Simulation summary

- BaCd2Sb2 (Pnma), temperature: 300: HSE06 hybrid DFT lattice thermal conductivity along c at 300 K by the Boltzmann equation in HSE06 0.46 W/(m K)